First-principles data

We ran r2SCAN on Co2CaSi2 (space group I4/mmm) and found that its mean coefficient of linear thermal expansion at 1000 K is 11.3 ppm/K and its mean coefficient of linear thermal expansion at 1300 K is 11.4 ppm/K.
When roquesite (copper indium sulfide) is calculated with r2SCAN, the mean coefficient of linear thermal expansion at 100 K is 4.1 ppm/K, the mean coefficient of linear thermal expansion at 200 K is 7.9 ppm/K, the mean coefficient of linear thermal expansion at 300 K is 9.1 ppm/K, the mean coefficient of linear thermal expansion at 400 K is 9.6 ppm/K, the mean coefficient of linear thermal expansion at 500 K is 9.8 ppm/K and the mean coefficient of linear thermal expansion at 700 K is 10.1 ppm/K.
Experiment gives ZnSiP2 (I-42d) a linear thermal expansion coefficient of 4.4 10⁻⁶/K (chalcopyrite, polycrystal, 298 K). We ran r2SCAN on chalcopyrite zinc silicon phosphide and found that its mean coefficient of linear thermal expansion at 100 K is 1.5 ppm/K, its mean coefficient of linear thermal expansion at 200 K is 4.1 ppm/K, its mean coefficient of linear thermal expansion at 300 K is 5.4 ppm/K, its mean coefficient of linear thermal expansion at 400 K is 6.0 ppm/K, its mean coefficient of linear thermal expansion at 500 K is 6.3 ppm/K and its mean coefficient of linear thermal expansion at 700 K is 6.6 ppm/K.
When VCo2Si (space group Fm-3m) is calculated with r2SCAN, the mean coefficient of linear thermal expansion at 1000 K is 9.6 ppm/K and the mean coefficient of linear thermal expansion at 1300 K is 9.7 ppm/K.
When MnSiO3 (space group P21/c) is calculated with r2SCAN+U, the mean coefficient of linear thermal expansion at 1000 K is 10.6 ppm/K.
We ran r2SCAN on IrFe15 (space group Pm-3m) and found that its mean coefficient of linear thermal expansion at 1000 K is 12.6 ppm/K and its mean coefficient of linear thermal expansion at 1300 K is 12.9 ppm/K.
When gadolinium aluminate perovskite (space group Pnma) is calculated with r2SCAN, the mean coefficient of linear thermal expansion at 100 K is 2.1 ppm/K, the mean coefficient of linear thermal expansion at 200 K is 4.9 ppm/K, the mean coefficient of linear thermal expansion at 300 K is 6.6 ppm/K, the mean coefficient of linear thermal expansion at 400 K is 7.6 ppm/K, the mean coefficient of linear thermal expansion at 500 K is 8.1 ppm/K and the mean coefficient of linear thermal expansion at 700 K is 8.6 ppm/K.
When AlZr3N (space group Cmcm) is calculated with r2SCAN, the mean coefficient of linear thermal expansion at 1000 K is 7.6 ppm/K and the mean coefficient of linear thermal expansion at 1300 K is 7.7 ppm/K.